First-principles data

Within r²SCAN + spin-orbit coupling, mobile electrons in beta-germanium nitride is found to have a peak τ-scaled power factor σS²/τ at 300 K of 2.1 ×10¹⁰ W/(m K² s), a peak τ-scaled power factor σS²/τ at 600 K of 5.7 ×10¹⁰ W/(m K² s) and a peak τ-scaled power factor σS²/τ at 900 K of 10 ×10¹⁰ W/(m K² s).
Within HSE06 + spin-orbit coupling, p-type conduction in Mg₃NF₃ (Pm-3m) is found to have a peak τ-scaled power factor σS²/τ at 300 K of 15 ×10¹⁰ W/(m K² s), a peak τ-scaled power factor σS²/τ at 600 K of 39 ×10¹⁰ W/(m K² s) and a peak τ-scaled power factor σS²/τ at 900 K of 59 ×10¹⁰ W/(m K² s).
Within HSE06 + spin-orbit coupling, electrons in SrAlO(BO3) (Pccn) is found to have a peak τ-scaled power factor σS²/τ at 300 K of 3.0 ×10¹⁰ W/(m K² s), a peak τ-scaled power factor σS²/τ at 600 K of 8.4 ×10¹⁰ W/(m K² s) and a peak τ-scaled power factor σS²/τ at 900 K of 15 ×10¹⁰ W/(m K² s).
Holes in ZrPdSn (F-43m) was studied in HSE06 + spin-orbit coupling, where its maximum PF/τ at 300 K with a Seebeck coefficient of at least 100 μV/K in magnitude equals 11 ×10¹⁰ W/(m K² s).
P-type conduction in triclinic stannous pyrophosphate was studied in HSE06 + spin-orbit coupling (remark: The holes are so heavy that they may hop rather than move in bands, which the calculation assumes), where its peak τ-scaled power factor σS²/τ at 300 K equals 3.0 ×10¹⁰ W/(m K² s), its peak τ-scaled power factor σS²/τ at 600 K equals 3.2 ×10¹⁰ W/(m K² s) and its peak τ-scaled power factor σS²/τ at 900 K equals 4.3 ×10¹⁰ W/(m K² s).
Within HSE06 + spin-orbit coupling, mobile electrons in stibnite antimony trisulfide is found to have a peak τ-scaled power factor σS²/τ at 300 K of 12 ×10¹⁰ W/(m K² s), a peak τ-scaled power factor σS²/τ at 600 K of 23 ×10¹⁰ W/(m K² s) and a peak τ-scaled power factor σS²/τ at 900 K of 31 ×10¹⁰ W/(m K² s).
Within r²SCAN + spin-orbit coupling, mobile electrons in AuNaSe₂ (P2₁/c) (remark: The undoped crystal's own electrons and holes change the coefficient by 10 μV/K or more up to 10¹⁸ per cm³ at 900 K, and the second set's often at heavier doping and lower temperature too. Those values hang on the gap, and on giving electrons and holes the same relaxation time. r2SCAN usually makes a gap too narrow. HSE06 gives these bands a gap of 1.56 eV) is found to have a peak τ-scaled power factor σS²/τ at 300 K of 21 ×10¹⁰ W/(m K² s), a peak τ-scaled power factor σS²/τ at 600 K of 34 ×10¹⁰ W/(m K² s) and a peak τ-scaled power factor σS²/τ at 900 K of 38 ×10¹⁰ W/(m K² s).
Within HSE06 + spin-orbit coupling, holes in Sr3La4O9 (Cc) is found to have a peak τ-scaled power factor σS²/τ at 300 K of 9.0 ×10¹⁰ W/(m K² s), a peak τ-scaled power factor σS²/τ at 600 K of 11 ×10¹⁰ W/(m K² s) and a peak τ-scaled power factor σS²/τ at 900 K of 13 ×10¹⁰ W/(m K² s).
Electrons in Zn2PdO4 (Imma) was studied in HSE06 + spin-orbit coupling, where its peak τ-scaled power factor σS²/τ at 300 K equals 14 ×10¹⁰ W/(m K² s), its peak τ-scaled power factor σS²/τ at 600 K equals 41 ×10¹⁰ W/(m K² s) and its peak τ-scaled power factor σS²/τ at 900 K equals 66 ×10¹⁰ W/(m K² s).
Electrons in Mg3(AsO4)2 (P21/c) was studied in r²SCAN + spin-orbit coupling, where its peak τ-scaled power factor σS²/τ at 300 K equals 2.8 ×10¹⁰ W/(m K² s), its peak τ-scaled power factor σS²/τ at 600 K equals 7.8 ×10¹⁰ W/(m K² s) and its peak τ-scaled power factor σS²/τ at 900 K equals 14 ×10¹⁰ W/(m K² s).
Mobile electrons in orthorhombic gallium(III) selenide was studied in HSE06 + spin-orbit coupling, where its peak τ-scaled power factor σS²/τ at 300 K equals 6.6 ×10¹⁰ W/(m K² s), its peak τ-scaled power factor σS²/τ at 600 K equals 20 ×10¹⁰ W/(m K² s) and its peak τ-scaled power factor σS²/τ at 900 K equals 39 ×10¹⁰ W/(m K² s).
Mobile electrons in zirconium silicate (I4₁/amd) was studied in r²SCAN + spin-orbit coupling, where its peak τ-scaled power factor σS²/τ at 300 K equals 31 ×10¹⁰ W/(m K² s), its peak τ-scaled power factor σS²/τ at 600 K equals 46 ×10¹⁰ W/(m K² s) and its peak τ-scaled power factor σS²/τ at 900 K equals 49 ×10¹⁰ W/(m K² s).
Within r²SCAN + spin-orbit coupling, p-type conduction in Al₂InAs₃ (Cc) is found to have a maximum PF/τ at 300 K with a Seebeck coefficient of at least 100 μV/K in magnitude of 8.4 ×10¹⁰ W/(m K² s) and a maximum PF/τ at 600 K with a Seebeck coefficient of at least 100 μV/K in magnitude of 33 ×10¹⁰ W/(m K² s).
Electrons in ScGaO3 (P63cm) was studied in HSE06 + spin-orbit coupling, where its peak τ-scaled power factor σS²/τ at 300 K equals 2.6 ×10¹⁰ W/(m K² s) and its peak τ-scaled power factor σS²/τ at 900 K equals 14 ×10¹⁰ W/(m K² s).
Electrons in Ag2TiO3 (C2/c) was studied in HSE06 + spin-orbit coupling, where its peak τ-scaled power factor σS²/τ at 300 K equals 6.2 ×10¹⁰ W/(m K² s), its peak τ-scaled power factor σS²/τ at 600 K equals 15 ×10¹⁰ W/(m K² s) and its peak τ-scaled power factor σS²/τ at 900 K equals 21 ×10¹⁰ W/(m K² s).
Within HSE06 + spin-orbit coupling, mobile electrons in Cu₂SiSe₃ (Cmc2₁) is found to have a peak τ-scaled power factor σS²/τ at 300 K of 12 ×10¹⁰ W/(m K² s), a peak τ-scaled power factor σS²/τ at 600 K of 31 ×10¹⁰ W/(m K² s) and a peak τ-scaled power factor σS²/τ at 900 K of 46 ×10¹⁰ W/(m K² s).
Within r²SCAN + spin-orbit coupling, mobile electrons in ordered Sr₀.₅Ca₀.₅O₂ (C2) is found to have a peak τ-scaled power factor σS²/τ at 300 K of 13 ×10¹⁰ W/(m K² s), a peak τ-scaled power factor σS²/τ at 600 K of 32 ×10¹⁰ W/(m K² s) and a peak τ-scaled power factor σS²/τ at 900 K of 48 ×10¹⁰ W/(m K² s).
P-type conduction in barium peroxide (Cmce) was studied in r²SCAN + spin-orbit coupling (remark: The holes are so heavy that they may hop rather than move in bands, which the calculation assumes), where its peak τ-scaled power factor σS²/τ at 300 K equals 6.3 ×10¹⁰ W/(m K² s), its peak τ-scaled power factor σS²/τ at 600 K equals 7.0 ×10¹⁰ W/(m K² s) and its peak τ-scaled power factor σS²/τ at 900 K equals 7.9 ×10¹⁰ W/(m K² s).
P-type conduction in SnPb₃Te₄ (P4/mmm) was studied in r²SCAN + spin-orbit coupling (remark: The undoped crystal's own electrons and holes change the coefficient by 10 μV/K or more up to 10¹⁹ per cm³ at 300 K, up to 10¹⁹ at 600 K and up to 10²⁰ at 900 K, and the second set's often at heavier doping and lower temperature too. Those values, of which some even have their sign reversed, hang on the gap, and on giving electrons and holes the same relaxation time. r2SCAN usually makes a gap too narrow. HSE06 gives these bands a gap of 0.06 eV), where its maximum PF/τ at 300 K with a Seebeck coefficient of at least 100 μV/K in magnitude equals 5.2 ×10¹⁰ W/(m K² s).
Holes in CdAlSbSe (R3m) was studied in r²SCAN + spin-orbit coupling (remark: The undoped crystal's own electrons and holes change the coefficient by 10 μV/K or more up to 10¹⁸ per cm³ at 900 K, and the second set's often at heavier doping and lower temperature too. Those values hang on the gap, and on giving electrons and holes the same relaxation time. r2SCAN usually makes a gap too narrow. HSE06 gives these bands a gap of 1.06 eV), where its peak τ-scaled power factor σS²/τ at 300 K equals 3.2 ×10¹⁰ W/(m K² s), its peak τ-scaled power factor σS²/τ at 600 K equals 10 ×10¹⁰ W/(m K² s) and its peak τ-scaled power factor σS²/τ at 900 K equals 22 ×10¹⁰ W/(m K² s).
Within r²SCAN + spin-orbit coupling, holes in Th(NO3)2(OH)2·2H2O (C2/c) (remark: The holes are so heavy that they may hop rather than move in bands, which the calculation assumes) is found to have a peak τ-scaled power factor σS²/τ at 300 K of 4.3 ×10¹⁰ W/(m K² s), a peak τ-scaled power factor σS²/τ at 600 K of 4.1 ×10¹⁰ W/(m K² s) and a peak τ-scaled power factor σS²/τ at 900 K of 4.0 ×10¹⁰ W/(m K² s).
Within HSE06 + spin-orbit coupling, mobile electrons in aluminum tantalate (Pnc2) is found to have a peak τ-scaled power factor σS²/τ at 300 K of 17 ×10¹⁰ W/(m K² s), a peak τ-scaled power factor σS²/τ at 600 K of 21 ×10¹⁰ W/(m K² s) and a peak τ-scaled power factor σS²/τ at 900 K of 21 ×10¹⁰ W/(m K² s).
Within r²SCAN + spin-orbit coupling, p-type conduction in Ba₃Sb₂P (P-62m) (remark: The undoped crystal's own electrons and holes change the coefficient by 10 μV/K or more up to 10¹⁹ per cm³ at 600 K and up to 10²⁰ at 900 K, and the second set's often at heavier doping and lower temperature too. Those values, of which some even have their sign reversed, hang on the gap, and on giving electrons and holes the same relaxation time. r2SCAN usually makes a gap too narrow. HSE06 gives these bands a gap of 0.62 eV) is found to have a peak τ-scaled power factor σS²/τ at 300 K of 3.2 ×10¹⁰ W/(m K² s), a peak τ-scaled power factor σS²/τ at 600 K of 7.5 ×10¹⁰ W/(m K² s) and a peak τ-scaled power factor σS²/τ at 900 K of 10 ×10¹⁰ W/(m K² s).
Within HSE06 + spin-orbit coupling, mobile electrons in AlAg₂F₅ (Immm) is found to have a peak τ-scaled power factor σS²/τ at 300 K of 3.2 ×10¹⁰ W/(m K² s), a peak τ-scaled power factor σS²/τ at 600 K of 9.0 ×10¹⁰ W/(m K² s) and a peak τ-scaled power factor σS²/τ at 900 K of 16 ×10¹⁰ W/(m K² s).